[DFT (PBE)] rhombohedral LaFeO3 (R-3c, No. 167): volume of the unit cell (hexagonal axes, Z = 6) = 352.9 Å³, volume per atom = 11.76 Å³
[DFT (r2SCAN)] tetragonal Cd5 Ni2 Zr1 (I4/mmm, No. 139): cell volume (Z = 2) = 286.7 Å³
[SevenNet-l3i5+D3(BJ) (machine-learned potential)] monoclinic Bi1 I6 Rh1 (C2, No. 5): unit cell volume = 595.7 Å³, number of atoms in the cell = 16, volume per atom = 37.23 Å³
[r2SCAN+rVV10] monoclinic Nb2 O8 Ti1 Zn1 (C2/c, No. 15): volume of the unit cell = 525.1 Å³, number of atoms in the cell = 48, volume per atom = 10.94 Å³
[DFT (PBEsol)] hexagonal Mn1 Te1 (P63/mmc, No. 194) (remark: not the ground state): cell volume V = 83.34 Å³, number of atoms in the cell = 4
[DFT (r2SCAN)] BaCa3Pb2O8 (Pm): cell volume V = 207.9 Å³, number of atoms in the cell = 14, volume per atom = 14.85 Å³
[DFT (r2SCAN)] tetragonal As2 Ni4 Zr1 (P42/mnm, No. 136): unit cell volume = 184.1 Å³, number of atoms in the cell = 14
[DFT (r2SCAN)] Sr4ZnCdSi4O2S12 (P-4): cell volume = 551.1 Å³, number of atoms in the cell = 24
[DFT (r2SCAN)] tetragonal Cs1 Cu1 Ni12 Sb2 Zn9 (P4/mmm, No. 123): volume of the unit cell = 357.8 Å³, number of atoms in the cell = 25
[PET-OMAD-S (machine-learned potential)] orthorhombic In3 La6 Tl1 (Pmm2, No. 25): volume of the conventional unit cell = 304.4 Å³, number of atoms in the cell = 10
[BEEF-vdW] sulvanite Cu3NbSe4 (P-43m): unit cell volume = 192.3 Å³, number of atoms in the cell = 8, volume per atom = 24.04 Å³
[MACE-MPA-0 (machine-learned potential)] orthorhombic Ag1 Bi2 Cu1 (Immm, No. 71): cell volume = 196.0 Å³, number of formula units Z = 2
[SevenNet-l3i5 (machine-learned potential)] trigonal Hf1 N6 Ta5 (P-31m, No. 162): unit cell volume (12 atoms) = 132.3 Å³, volume per atom = 11.03 Å³
[DFT (r2SCAN)] Zr3AlC2 MAX phase (P63/mmc, No. 194): cell volume V (Z = 2) = 192.1 Å³
[MACE-MPA-0+D3(BJ) (machine-learned potential)] trigonal Ba2 O9 Pb1 Ti3 (P-3m1, No. 164): conventional cell volume (15 atoms) = 190.3 Å³, volume per atom = 12.69 Å³
[PET-OMat-S (machine-learned potential)] orthorhombic Cd2 Hg1 Se1 Te2 (Cmc21, No. 36): unit cell volume = 824.5 Å³, number of formula units Z = 4
[MACE-MPA-0 (machine-learned potential)] orthorhombic B4 Pb1 Zn1 (Pmmm, No. 47) (remark: doubtful: it relaxed to a cell whose proportions differ from the given one's by over 8%): cell volume V (6 atoms) = 71.10 Å³
[DFT (PBE)] WVN2 (P3m1): unit-cell volume (4 atoms) = 45.66 Å³
[PET-OMat-S (machine-learned potential)] rhombohedral NiF3 (R-3c, No. 167): cell volume (hexagonal axes, 24 atoms) = 280.3 Å³, volume per atom = 11.68 Å³
[PBE+U] orthorhombic Bi1 Fe3 O6 (Cmcm, No. 63): unit cell volume (40 atoms) = 554.8 Å³, volume per atom = 13.87 Å³
[r2SCAN+D3(BJ)] CS2 (R-3m): unit cell volume (hexagonal axes) = 237.0 Å³, number of atoms in the cell = 9
[r2SCAN+U] Ca3Bi2Te6 (R-3m): cell volume (hexagonal axes, 33 atoms) = 1137 Å³
[DFT (r2SCAN)] trigonal As2 Na2 U1 (P-3m1, No. 164): conventional cell volume (Z = 1) = 126.4 Å³
[PET-OMAD-S (machine-learned potential)] orthorhombic Ge1 O4 Si1 (C2221, No. 20): unit cell volume = 349.7 Å³, number of formula units Z = 4
[r2SCAN+U] Sr4NiO5 (I-4): volume of the conventional unit cell = 309.6 Å³, number of atoms in the cell = 20
[PET-OMAD-S (machine-learned potential)] orthorhombic Mo1 P4 Ta2 W1 (Pmm2, No. 25): unit-cell volume = 118.0 Å³, number of formula units Z = 1
[DFT (r2SCAN)] monoclinic S5 Sc6 Si1 (C2/m, No. 12): volume of the conventional unit cell = 437.0 Å³, number of atoms in the cell = 24
[WC] orthorhombic Ag1 Al2 Co4 Cu1 (Cmmm, No. 65): unit cell volume = 194.6 Å³, number of atoms in the cell = 16
[optB88-vdW] tetragonal Ag2 Au1 Zn1 (I4/mmm, No. 139): unit cell volume (8 atoms) = 136.0 Å³
[SevenNet-l3i5 (machine-learned potential)] rhombohedral Al2 O6 Sr1 Ti1 (R32, No. 155): volume of the unit cell (hexagonal axes, Z = 3) = 308.8 Å³, volume per atom = 10.29 Å³
[hybrid DFT (HSE06)] orthorhombic Cs1 Cu2 I4 Tl1 (I222, No. 23): unit cell volume = 721.6 Å³, number of formula units Z = 2
[rVV10] tetragonal Br1 H8 I1 N2 (P4mm, No. 99): unit cell volume = 150.2 Å³, number of atoms in the cell = 12